Simulation summary

Within r²SCAN, CoGa2Ti6 in P-62m, #189 is found to have a Ti-3d N(EF) per eV per Ti atom of 1.21, a Co-3d N(EF) per eV per Co atom of 0.63, a Ga-4s N(EF) per eV per Ga atom of 0.015 and a Ga-4p N(EF) per eV per Ga atom of 0.22.
Within r²SCAN, CrTiVW in F-43m, #216 is found to have a Ti-3d N(EF) per eV per Ti atom of 0.77, a V-3d N(EF) per eV per V atom of 0.92, a W-5d N(EF) per eV per W atom of 0.38 and a Cr-3d N(EF) per eV per Cr atom of 0.85.
Within r²SCAN, In9Ir4Sc11 in Cmmm, #65 is found to have a Sc-3d N(EF) per eV per Sc atom of 0.60, an Ir-5d N(EF) per eV per Ir atom of 0.24, an In-5s N(EF) per eV per In atom of 0.018 and an In-5p N(EF) per eV per In atom of 0.26.
Within r²SCAN+rVV10, BiInS2 in C2/c is found to have a Bi-6s N(EF) per eV per Bi atom of 0.023, a Bi-6p N(EF) per eV per Bi atom of 0.44, an In-5s N(EF) per eV per In atom of 0.010, an In-5p N(EF) per eV per In atom of 0.008 and a S-3p N(EF) per eV per S atom of 0.028.
Within r²SCAN, Al2Pd5Pu in I4/mmm, #139 is found to have a Pu-6d N(EF) per eV per Pu atom of 0.24, a Pu-5f N(EF) per eV per Pu atom of 0.33, a Pd-4d N(EF) per eV per Pd atom of 0.14 and an Al-3p N(EF) per eV per Al atom of 0.26.
Within r²SCAN, YPdCu in C2/m is found to have an Y-4d N(EF) per eV per Y atom of 0.70, a Pd-4d N(EF) per eV per Pd atom of 0.14 and a Cu-3d N(EF) per eV per Cu atom of 0.066.
FeRhZr2 in P4/mmm, #123 was studied in r²SCAN, where its Zr-4d N(EF) per eV per Zr atom equals 0.60, its Fe-3d N(EF) per eV per Fe atom equals 0.46 and its Rh-4d N(EF) per eV per Rh atom equals 0.39.
Al5Pd3Sr2 in Ibam, #72 was studied in r²SCAN, where its Sr-4d N(EF) per eV per Sr atom equals 0.47, its Pd-4d N(EF) per eV per Pd atom equals 0.20 and its Al-3p N(EF) per eV per Al atom equals 0.43.
Cu3Ga2La in Cmmm, #65 was studied in r²SCAN, where its La-5d N(EF) per eV per La atom equals 0.69, its La-4f N(EF) per eV per La atom equals 0.096, its Cu-3d N(EF) per eV per Cu atom equals 0.10, its Ga-4s N(EF) per eV per Ga atom equals 0.035 and its Ga-4p N(EF) per eV per Ga atom equals 0.42.
Within r²SCAN+U, Ag3Ni2O6Rh in C2/m, #12 is found to have an Ag-4d N(EF) per eV per Ag atom of 0.16, a Ni-3d N(EF) per eV per Ni atom of 0.29, a Rh-4d N(EF) per eV per Rh atom of 0.99 and an O-2p N(EF) per eV per O atom of 0.35.
Mg2Ni2Ga in C2/c was studied in r²SCAN, where its Ni-3d N(EF) per eV per Ni atom equals 0.38, its Ga-4s N(EF) per eV per Ga atom equals 0.058 and its Ga-4p N(EF) per eV per Ga atom equals 0.47.
PdSb7Zr3 in Pnma, #62 was studied in r²SCAN, where its Zr-4d N(EF) per eV per Zr atom equals 0.47, its Pd-4d N(EF) per eV per Pd atom equals 0.12, its Sb-5s N(EF) per eV per Sb atom equals 0.020 and its Sb-5p N(EF) per eV per Sb atom equals 0.18.